We ran PBEsol on Hg₂MgSeTe₂ (I4̄m2, #119) and found that its unit cell volume is 387.3 Å³ and its number of formula units Z is 2.
We ran MACE-MPA-0 (machine-learned potential) on SrO2 (I4/mmm) and found that its unit cell volume (Z = 2) is 88.53 Å³.
We ran PET-OMat-S (machine-learned potential) on body-centered tetragonal gallium and found that its unit cell volume (2 atoms) is 37.71 Å³.
We ran rMS-RPBEl on Y2Cu2GeSn (P3m1) and found that its unit-cell volume (6 atoms) is 121.4 Å³ and its volume per atom is 20.23 Å³.
When Ag₁₈ScIn₈Al₉O₃₆ (P3̄m1, #164) is calculated with r2SCANh, the cell volume (Z = 1) is 913.7 Å³.
When LiLa₂FeO₆ (R3̄, #148) is calculated with r2SCAN+U, the conventional cell volume (hexagonal axes) is 338.1 Å³, the number of atoms in the cell is 30 and the volume per atom is 11.27 Å³.
We ran MACE-MPA-0 (machine-learned potential) on Mg₄SnGeSi₂N₈ (P1, #1) and found that its cell volume V is 192.9 Å³, its number of atoms in the cell is 16 and its volume per atom is 12.06 Å³.
When Pb8Tb18MnI18 (Cm) is calculated with r2SCAN+rVV10, the volume of the conventional unit cell (Z = 2) is 3155 Å³.
We ran SCAN on TiIrZnAl (F4̄3m, #216) and found that its unit cell volume (Z = 4) is 224.7 Å³ and its volume per atom is 14.05 Å³.
When Ca₂SF₂ (P3̄m1, #164) is calculated with r2SCAN, the unit cell volume (Z = 1) is 86.30 Å³.
When Th₃Si₄ (Immm, #71) is calculated with r2SCAN, the volume of the conventional unit cell (Z = 2) is 317.0 Å³.
We ran r2SCAN on NdScNiAs₂ (P6₃mc, #186) and found that its conventional cell volume is 198.4 Å³ and its number of formula units Z is 2.
We ran r2SCAN on Ge₄Si (P4₁2₁2, #92) and found that its cell volume V is 452.2 Å³, its number of formula units Z is 4 and its volume per atom is 22.61 Å³.
When Rh₅Be₄Ge (R3̄m, #166) is calculated with r2SCAN, the volume of the conventional unit cell (hexagonal axes) is 337.2 Å³ and the number of atoms in the cell is 30.
We ran PBEsol on Rh₇Pt (Fmm2, #42) and found that its unit-cell volume (Z = 4) is 439.6 Å³.
We ran HSE12s on Hf₃SiC (Cmcm, #63) and found that its unit cell volume (20 atoms) is 329.7 Å³.
When Ba3Sn2 (P43212) is calculated with MACE-MPA-0+D3(BJ) (machine-learned potential), the unit cell volume (Z = 4) is 765.1 Å³ and the volume per atom is 38.26 Å³.
When In4NSb3 (P-4m2) is calculated with SevenNet-l3i5 (machine-learned potential), the volume of the conventional unit cell is 239.4 Å³ and the number of formula units Z is 1.
We ran r2SCAN on NiOsO₄ (Cmmm, #65) and found that its volume of the unit cell is 122.2 Å³ and its number of formula units Z is 2.
We ran r2SCAN+U on CoF₃ (cobalt trifluoride) (Pnma, #62) and found that its cell volume is 197.1 Å³ and its number of formula units Z is 4.
When YCo2As2 (I4/mmm) is calculated with r2SCAN, the unit cell volume (Z = 2) is 156.9 Å³ and the volume per atom is 15.69 Å³.
When Co3PtN (P-4m2) is calculated with PBEsol (remark: not the ground state), the cell volume V is 52.20 Å³, the number of atoms in the cell is 5 and the volume per atom is 10.44 Å³.
When LaCoGe₂ (Cmcm, #63) is calculated with PBEsol, the volume of the conventional unit cell (Z = 4) is 298.6 Å³.
When VCo3N (Pm-3m) is calculated with SevenNet-l3i5 (machine-learned potential), the cell volume (5 atoms) is 51.02 Å³.
We ran r2SCAN+rVV10 on Na₂CeNdSe₄ (P2/m, #10) and found that its conventional cell volume is 217.0 Å³, its number of atoms in the cell is 8 and its volume per atom is 27.13 Å³.
We ran r2SCAN+rVV10 on RbNaO (P4/nmm) and found that its cell volume (6 atoms) is 104.5 Å³ and its volume per atom is 17.41 Å³.
We ran PET-OMAD-S (machine-learned potential) on Al₃N₂As (Cmc2₁, #36) and found that its unit cell volume (24 atoms) is 323.0 Å³ and its volume per atom is 13.46 Å³.
When ZrPtSi2 (Pmn21) is calculated with PET-OMAD-S (machine-learned potential), the unit cell volume is 123.5 Å³ and the number of formula units Z is 2.
We ran MACE-MPA-0 (machine-learned potential) on TiNbSe₄ (Cmmm, #65) and found that its unit cell volume is 283.7 Å³ and its number of atoms in the cell is 12.
We ran r2SCAN+rVV10 on SrSn3F8 (P4mm) and found that its cell volume (Z = 1) is 182.3 Å³.
When Rh₁₀HfGe₅ (Pm, #6) is calculated with r2SCAN, the unit-cell volume (Z = 1) is 229.5 Å³.
We ran r2SCAN+rVV10 on Sc(AsF₆)F₂ (C2/c, #15) and found that its cell volume (Z = 8) is 1211 Å³.